Computed values

According to r2SCAN meta-GGA, Co6IrPd (P-6m2) has an energy of formation of 0.02 eV/atom.